DFT results

Within r2SCAN, BaPrMn2O5 in P4/mmm is found to have a mean spins with what they induce (Mn) of 4.34 μB.
Within r2SCAN+rVV10, BaLaNiS3 in Cmcm is found to have a mean spins with what they induce (Ni) of 1 μB.
KNa2FeO3 in Pnma was studied in r2SCAN, where its mean spins with what they induce (Fe) equals 4.76 μB.
MnSnO(PO4) in P-1 was studied in r2SCAN+U, where its mean spins with what they induce (Mn) equals 5 μB.
Within r2SCAN+U, double perovskite LiLa2MoO6 is found to have a mean spins with what they induce (Mo) of 1 μB.
V6PtGe in Pm-3 was studied in r2SCAN (remark: With all its spins parallel, the crystal lies 2.5 meV per spin above this order in r2SCAN, which is far less than in the model. So its spins don't follow the model, and none of these values can be relied on), where its mean spins with what they induce (V) equals 0.70 μB.
YFeO4 in I41/amd was studied in r2SCAN+U, where its mean spins with what they induce (Fe) equals 3 μB.
Within r2SCAN, Co3FeS4 in P-43m is found to have a mean spins with what they induce (Co) of 2.07 μB and a mean spins with what they induce (Fe) of 3.22 μB.